With GGA-PBEsol, we obtain for HgTe (F-43m) (-4.5% biaxial strain in the (001) plane) a lowest zone-centre optic mode frequency (negative when imaginary) of 112.9 1/cm.
With GGA-PBEsol, we obtain for LiSnF₃ (R3m) a lowest zone-centre optic mode frequency (negative when imaginary) of 124.2 1/cm.
With PET-OMAD-S (machine-learned potential), we obtain for Pd₂Al (C2/m) a lowest zone-centre optic mode frequency (negative when imaginary) of 84.48 1/cm.
With GGA-PBEsol, we obtain for Sr₂ScRuO₆ (Fm3̄m) (cell parameters taken from Ba₂ScRuO₆) a lowest zone-centre optic mode frequency (negative when imaginary) of -111.6 1/cm.
Calculations on tantalum disulfide (R3̄m) (+6.75% [112̄0]/[11̄00] shear strain) with rev-vdW-DF2 yield a lowest zone-centre optic mode frequency (negative when imaginary) of 215.4 1/cm.
Calculations on ordered HfSi₀.₇₅Ge₀.₂₅S (I4̄2m) with r2SCAN+rVV10 yield a lowest zone-centre optic mode frequency (negative when imaginary) of 101.2 1/cm.
Calculations on La₆BiPSe₄ (C2/m) with r²SCAN yield a lowest zone-centre optic mode frequency (negative when imaginary) of 69.83 1/cm.
With MACE-MPA-0+D3(BJ) (machine-learned potential), we obtain for MgSn₃O₄ (P4mm) a lowest zone-centre optic mode frequency (negative when imaginary) of 32.97 1/cm.